Calculated properties

compound  symmetry  functional  remark  result
HfCu2Ba2S5  C2/m  r2SCAN with spin–orbit coupling  The undoped crystal's own electrons and holes change the coefficient by 10 μV/K or more up to 10¹⁹ per cm³ at 600 K and up to 10²⁰ at 900 K, and the second set's often at heavier doping and lower temperature too. Those values, of which some even have their sign reversed, hang on the gap, and on giving electrons and holes the same relaxation time. r2SCAN usually makes a gap too narrow. HSE06 gives these bands a gap of 1.07 eV  smallest eigenvalue of the σ/τ tensor at zero doping and 300 K 0.00018 ×10¹⁸ per Ω m s; smallest eigenvalue of the σ/τ tensor at zero doping and 600 K 0.026 ×10¹⁸ per Ω m s; smallest eigenvalue of the σ/τ tensor at zero doping and 900 K 0.16 ×10¹⁸ per Ω m s
BaAl2Si2  Pnma  r2SCAN with spin–orbit coupling  The undoped crystal's own electrons and holes change the coefficient by 10 μV/K or more up to 10²⁰ per cm³ at 300 K, up to 10²⁰ at 600 K and up to 10²¹ at 900 K, and the second set's often at heavier doping and lower temperature too. Those values, of which some even have their sign reversed, hang on the overlap, and on giving electrons and holes the same relaxation time. r2SCAN can close a real gap. HSE06 gives these bands no gap  σcc/τ at zero doping and T = 300 K 6.8 ×10¹⁸ per Ω m s; σcc/τ at zero doping and T = 600 K 9.1 ×10¹⁸ per Ω m s; σcc/τ at zero doping and T = 900 K 12 ×10¹⁸ per Ω m s
Nb3S5  P1  r2SCAN with spin–orbit coupling  The undoped crystal's own electrons and holes change the coefficient by 10 μV/K or more up to 10²⁰ per cm³ at 300 K, up to 10²⁰ at 600 K and up to 10²¹ at 900 K, and the second set's often at heavier doping and lower temperature too. Those values hang on the overlap, and on giving electrons and holes the same relaxation time. r2SCAN can close a real gap. HSE06 gives these bands no gap  smallest eigenvalue of the σ/τ tensor at zero doping and 300 K 3.7 ×10¹⁸ per Ω m s; smallest eigenvalue of the σ/τ tensor at zero doping and 600 K 5.7 ×10¹⁸ per Ω m s; smallest eigenvalue of the σ/τ tensor at zero doping and 900 K 7.3 ×10¹⁸ per Ω m s
ScRhTe  F-43m  r2SCAN with spin–orbit coupling  The undoped crystal's own electrons and holes change the coefficient by 10 μV/K or more up to 10¹⁹ per cm³ at 900 K, and the second set's often at heavier doping and lower temperature too. Those values hang on the gap, and on giving electrons and holes the same relaxation time. r2SCAN usually makes a gap too narrow. HSE06 gives these bands a gap of 0.91 eV  electrical conductivity per relaxation time σ/τ of the undoped material at 600 K 0.0064 ×10¹⁸ per Ω m s; electrical conductivity per relaxation time σ/τ of the undoped material at 900 K 0.14 ×10¹⁸ per Ω m s